DFT results

Formula, Symmetry, Functional, Result
Ni6Al5Ge, "Cmmm, No. 65", r2SCAN+rVV10, volume of the unit cell 280.8 Å³; number of formula units Z 2
Ti2PoO6, "P-31m, No. 162", DFT-r2SCAN, cell volume V 107.0 Å³; number of atoms in the cell 9
MgBi2Te4, "R-3m, No. 166", r2SCAN+D3(BJ), cell volume (hexagonal axes) 681.7 Å³; number of atoms in the cell 21; volume per atom 32.46 Å³
Li3Y2Co9O18, "C2/m, No. 12", DFT-r2SCAN, conventional cell volume (Z = 2) 625.3 Å³; volume per atom 9.770 Å³
CdBiS2Br, C2/m, PET-OMat-S+D3(BJ) (machine-learned potential), cell volume V 491.2 Å³; number of atoms in the cell 20
Pb2SSe, "P4/mmm, No. 123", PET-MAD-S 1.6 (machine-learned potential), unit cell volume 112.6 Å³; number of atoms in the cell 4; volume per atom 28.16 Å³
ScZrPd2Zn2, P-3m1, DFT-r2SCAN, cell volume V (Z = 1) 101.2 Å³
CoAg2AuIn2, "P-4m2, No. 115", DFT-HSE06, unit cell volume 112.2 Å³; number of atoms in the cell 6
TlCuBr2, I-42d, r2SCAN+rVV10, conventional cell volume (Z = 4) 427.8 Å³; volume per atom 26.74 Å³
Ba4H3FCl4, "I-42m, No. 121", PET-MAD-S 1.6 (machine-learned potential), conventional cell volume 559.3 Å³; number of atoms in the cell 24
Nb2PS10, "P2_12_12, No. 18", r2SCAN+rVV10, unit-cell volume 1294 Å³; number of formula units Z 4
Th3PaC4, "Cm, No. 8", DFT-r2SCAN, cell volume V 314.2 Å³; number of atoms in the cell 16; volume per atom 19.64 Å³
BaSrPb2Sn2, P2/m, r2SCAN+rVV10, cell volume 208.9 Å³; number of formula units Z 1
HfZr3F8, R3m, SevenNet-0+D3(BJ) (machine-learned potential), volume of the unit cell (hexagonal axes) 518.3 Å³; number of atoms in the cell 36
NiSc2O4, P4122, r2SCAN+U, cell volume (28 atoms) 327.0 Å³; volume per atom 11.68 Å³
Sr2Mg3O5, Immm, PET-OMat-S (machine-learned potential), conventional cell volume (Z = 2) 266.1 Å³
AgCd2InSe4, "P-42c, No. 112", r2SCAN+rVV10, unit cell volume (Z = 2) 447.7 Å³; volume per atom 27.98 Å³
BaGdCuSe3, "Cmcm, No. 63", r2SCAN+rVV10, unit-cell volume (Z = 4) 619.2 Å³
TiAuAl2, "P4/mmm, No. 123", DFT-PBEsol, cell volume 62.15 Å³; number of atoms in the cell 4; volume per atom 15.54 Å³
NaCdI3, R-3, DFT (LDA), conventional cell volume (hexagonal axes) 1009 Å³; number of atoms in the cell 30
cubic titanium hydride, -, DFT-PBE, unit-cell volume (Z = 4) 86.49 Å³
Ga6As5Sb, "P-4m2, No. 115", DFT-PBEsol, volume of the conventional unit cell (Z = 1) 283.0 Å³
CaCdBi4O12, "Pm, No. 6", DFT-PBEsol, unit cell volume 257.8 Å³; number of formula units Z 1
rhombohedral bismuth(III) selenide, "R-3m, No. 166", r2SCAN+rVV10, "unit cell volume (hexagonal axes, Z = 3) 435.9 Å³"
C26H36CoN2O14, "P-1, No. 2", r2SCAN+rVV10, conventional cell volume 677.0 Å³; number of atoms in the cell 79; volume per atom 8.570 Å³
Ra4MnTiO8, "Cmmm, No. 65", r2SCAN+U, volume of the unit cell (Z = 2) 448.3 Å³
LaPt3B, P4mm, DFT-r2SCAN, unit cell volume (5 atoms) 83.85 Å³
Na2CdSe2, "Cmc2_1, No. 36", r2SCAN+rVV10, unit cell volume 492.4 Å³; number of atoms in the cell 20
molybdenum(V) sulfide, "P1, No. 1", r2SCAN+rVV10, conventional cell volume 1113 Å³; number of formula units Z 8
GeSn2C3, P3m1, DFT (LDA), cell volume 86.47 Å³; number of formula units Z 1
CaNb(BO3)2, R-3, DFT-r2SCAN, "conventional cell volume (hexagonal axes, Z = 3) 332.4 Å³"
alpha-sodium disulfide, -, PBE+D3, volume of the conventional unit cell 265.8 Å³; number of atoms in the cell 12